Calculations on Mn₂Rh₄GaGe (No. 166) with r²SCAN yield a bulk modulus B0 of 205 GPa. With optB88-vdW, we obtain for zinc monoarsenide (No. 61) a formation energy from the elements of -0.14 eV atom⁻¹.